{"compound": "TaFeRh2", "space_group": "P4/mmm", "method": "r2SCAN", "enthalpy of formation [eV per atom]": -0.5}
{"compound": "CaMgAl2Si2N6", "space_group": "Pc, #7", "method": "r2SCAN", "enthalpy of formation [eV per atom]": -1.3}
{"compound": "YSc6Te8", "space_group": "Fm-3m, #225", "method": "r²SCAN+rVV10", "enthalpy of formation [eV per atom]": -1.4}
{"compound": "In4NP3", "space_group": "P3m1, #156", "method": "HSE06", "remark": "doubtful: it includes the strain energy of another functional's geometry", "enthalpy of formation [eV per atom]": -0.1}
{"compound": "LaYMgO4", "space_group": "P2_1/m, #11", "method": "r2SCAN", "enthalpy of formation [eV per atom]": -3.5}
{"compound": "Sc6FeIn2", "space_group": "P-62m", "method": "r2SCAN", "enthalpy of formation [eV per atom]": -0.3}
{"compound": "Ba2AlSiP", "space_group": "P2_1/m, #11", "method": "r²SCAN+D3(BJ)", "enthalpy of formation [eV per atom]": -0.8}
{"compound": "TlSe-type InGaTe2", "space_group": "I4/mcm, #140", "method": "r²SCAN+rVV10", "enthalpy of formation [eV per atom]": -0.3}
{"compound": "Rh2Zn3", "space_group": "I4/mmm", "method": "r2SCAN", "enthalpy of formation [eV per atom]": -0.4}
{"compound": "Nb4Cr2IrRh", "space_group": "P4/mmm, #123", "method": "PBEsol", "enthalpy of formation [eV per atom]": -0.2}
{"compound": "La4Ga2O", "space_group": "I4/mmm", "method": "PBEsol", "enthalpy of formation [eV per atom]": -1.1}
{"compound": "CaS2", "space_group": "C2/c", "method": "RPA@r²SCAN", "enthalpy of formation [eV per atom]": -1.6}